Simulation summary

Crystal  Space group  Functional  Remark  Result
CrTa4  No. 87  r2SCAN meta-GGA  -  cell volume V (10 atoms) 167.9 Å³; volume per atom 16.79 Å³
NbPtSi2  No. 47  DFT (PBEsol)  -  cell volume V 57.59 Å³; number of atoms in the cell 4
PdSe5Ta2  No. 63  r²SCAN+rVV10  -  cell volume V (32 atoms) 737.3 Å³
CuNi3  No. 69  HSE06 hybrid DFT  doubtful  cell volume V (Z = 4) 183.1 Å³; volume per atom 11.44 Å³
Ba3Na3P2Sb  No. 189  MACE-MPA-0 (machine-learned potential)  -  cell volume V 276.0 Å³; number of atoms in the cell 9
ordered Sn0.25Si0.75  No. 156  r2SCAN meta-GGA  -  cell volume V (4 atoms) 93.98 Å³
Ga2Y  No. 141  r2SCAN meta-GGA  -  cell volume V (12 atoms) 250.3 Å³; volume per atom 20.86 Å³
La2Pt2Zn  No. 71  r2SCAN meta-GGA  -  cell volume V 228.0 Å³; number of formula units Z 2